Formula & Symmetry & Functional & C_abs/V of a small sphere in water (400–700 nm) [μm²/μm³] & C_abs/V of a small sphere in water (700–1350 nm) [μm²/μm³] \\
\hline
AgMnOTe & P4/nmm, No. 129 & r²SCAN & 11 & 20 \\
La₂RuCuN & P4/mmm, No. 123 & r²SCAN & 22 & 5.2 \\
LaAu5In & P4/nmm & r²SCAN & 18 & 5.2 \\
Sr₂Au₃Ga₄Si₂ & Cmmm, No. 65 & r²SCAN & 19 & 5.5 \\
NiPdP & P6̄2m, No. 189 & r²SCAN & 17 & 6.2 \\
Rh₅Ga₂Ge & Pbam, No. 55 & r²SCAN & 13 & 3.8 \\
GeIrS₄ & C2/m, No. 12 & r2SCAN+rVV10 & 4.6 & 11 \\
MgNi₂Zn & P4/mmm, No. 123 & r²SCAN & 23 & 4.8 \\